Simulation summary

[r2SCAN+U+rVV10] triclinic potassium sodium manganese chloride (KNa2MnCl6) [P1]: paramagnetic Curie–Weiss temperature = 2.9 K
[r2SCAN meta-GGA] Li8IrO6 [R-3]: paramagnetic Curie–Weiss temperature = -7.3 K
[r2SCAN+U] NaAlCrF6 [Imma]: paramagnetic Curie–Weiss temperature = 27 K
[r2SCAN meta-GGA] monoclinic intermetallic Ba8AgGa2 [C2/m]: paramagnetic Curie–Weiss temperature = -2.4 K
[r2SCAN+U] tetragonal calcium manganese fluoride (CaMnF4) [P4/nbm]: paramagnetic Curie–Weiss temperature = -13 K
[r2SCAN meta-GGA] tetragonal intermetallic Ti2V2Ni [I4/mmm] (remark: The state that began with all its spins parallel has lost its moments, and lies 1.8 meV per spin above this order in r2SCAN, which is far less than parallel spins do in the model. So its spins don't follow the model, and none of these values can be relied on): paramagnetic Curie–Weiss temperature = -294 K
[r2SCAN meta-GGA] Sc2Co3Ru [P63/mmc]: paramagnetic Curie–Weiss temperature = 1400 K
[r2SCAN meta-GGA] monoclinic thallium cobalt vanadium sulfide (TlCoVS3) [P21/m]: paramagnetic Curie–Weiss temperature = -1000 K, energy span of the magnon dispersion = 261 meV
[r2SCAN+rVV10] triclinic C12H32CuLi2O18 [P1]: paramagnetic Curie–Weiss temperature = -0.65 K
[r2SCAN meta-GGA] orthorhombic strontium cobalt arsenide (SrCoAs2) [Cmcm] (remark: The state that began with all its spins parallel has moments of quite other sizes, and lies 9.9 meV per spin above this order in r2SCAN, which is far less than in the model. So its spins don't follow the model, and none of these values can be relied on): paramagnetic Curie–Weiss temperature = -227 K
[r2SCAN meta-GGA] V2RhPd2 [I4/mmm] (remark: The state that began with all its spins parallel has lost its moments, and lies 23 meV per spin above this order in r2SCAN, which is far less than parallel spins do in the model. So its spins don't follow the model, and none of these values can be relied on): paramagnetic Curie–Weiss temperature = -436 K
[r2SCAN+U+rVV10] rhombohedral thallium silver iron chloride (TlAgFe2Cl8) [R-3]: paramagnetic Curie–Weiss temperature = -26 K
[r2SCAN+U] PaGeMoO6 [P-31c]: paramagnetic Curie–Weiss temperature = -35 K
[r2SCAN+U+rVV10] monoclinic CoF8Sb2 [C2/m]: paramagnetic Curie–Weiss temperature = -0.80 K
[r2SCAN+U] tetragonal actinium manganese oxide (AcMnO4) [I41/amd]: paramagnetic Curie–Weiss temperature = -18 K
[r2SCAN meta-GGA] stannite copper cobalt germanium sulfide: paramagnetic Curie–Weiss temperature = -121 K